r2SCAN run on Yb3O4Br (Cmcm, #63) finished: depth of the opposite-spin VBM below the overall VBM = 0.50 eV, fully spin-polarised energy range at the bottom of the conduction band = 3.74 eV